Computed values

the Ac-Mg-Ga compound AcMg2Ga2 [P4/mmm] was studied in r2SCAN, where its cell volume equals 122.0 Å³ and its number of formula units Z equals 1. Within PBE, LaY2C (lanthanum yttrium carbide) [R-3m] is found to have a cell volume V (hexagonal axes, 12 atoms) of 320.3 Å³. Within HSE06, CdTlCl (cadmium thallium chloride) [P4/nmm] is found to have a unit cell volume of 188.8 Å³ and a number of atoms in the cell of 6. Within PET-MAD-S 1.6+D3(BJ) (machine-learned potential), AuScI4 (gold scandium iodide) [C2/m] is found to have a cell volume V of 408.6 Å³ and a number of formula units Z of 2.